Q: What does r²SCAN give for Pt4FeMn3 (P4/mmm) (remark: not the ground state)?
A: The volume of the unit cell (8 atoms) is 117.9 Å³ and the volume per atom is 14.74 Å³.

Q: What does r²SCAN give for Ni2AsO6 (P312)?
A: The cell volume V (9 atoms) is 83.07 Å³ and the volume per atom is 9.230 Å³.

Task: estimate the rMS-RPBEl result for RuTaLiSi (F-43m).
Answer: unit cell volume (Z = 4) 217.5 Å³

Q: What does GGA-PBE give for Mo3CsSe3 (P6_3/m)?
A: The conventional cell volume (Z = 2) is 379.4 Å³.

Task: estimate the r²SCAN result for FePtF6 (P-31c).
Answer: volume of the conventional unit cell (Z = 2) 198.2 Å³

Q: What does PET-OMAD-S+D3(BJ) (machine-learned potential) give for CaMgS2 (R-3m)?
A: The unit cell volume (hexagonal axes) is 227.7 Å³, the number of formula units Z is 3 and the volume per atom is 18.98 Å³.

Task: estimate the rev-vdW-DF2 result for GaBAsSb (R3m).
Answer: unit cell volume (hexagonal axes, Z = 3) 244.0 Å³

Q: What does r²SCAN give for RhSc3O (I4/mcm)?
A: The cell volume (Z = 4) is 321.8 Å³ and the volume per atom is 16.09 Å³.

Q: What does GGA-PBEsol give for Zn2SeTe (P-4m2)?
A: The cell volume is 100.5 Å³, the number of formula units Z is 1 and the volume per atom is 25.12 Å³.

Q: What does r2SCAN+U give for Ba3VO6B (P2_1)?
A: The conventional cell volume is 359.7 Å³ and the number of atoms in the cell is 22.

Task: estimate the GGA-PBE result for AgCoC2 (Amm2).
Answer: volume of the unit cell (Z = 2) 87.50 Å³ and volume per atom 10.94 Å³

Task: estimate the DFT-LDA result for ordered Cd0.25Hg0.75Te (P-43m).
Answer: unit-cell volume 264.5 Å³ and number of atoms in the cell 8

Q: What does PET-MAD-S 1.6 (machine-learned potential) give for Al3P2Sb (P-4m2)?
A: The cell volume V (Z = 2) is 278.9 Å³.

Task: estimate the PET-MAD-S 1.6 (machine-learned potential) result for SnCs2GeCl6 (P4/mmm).
Answer: cell volume (10 atoms) 320.5 Å³ and volume per atom 32.05 Å³

Q: What does PET-OMat-S (machine-learned potential) give for NiNbZr7 (Fmm2) (remark: doubtful: it relaxed to a cell whose proportions differ from the given one's by over 8%)?
A: The unit-cell volume is 748.7 Å³, the number of formula units Z is 4 and the volume per atom is 20.80 Å³.

Task: estimate the rVV10 result for ordered Hf0.5Ti0.5S2 (P-1).
Answer: cell volume V (6 atoms) 127.2 Å³ and volume per atom 21.20 Å³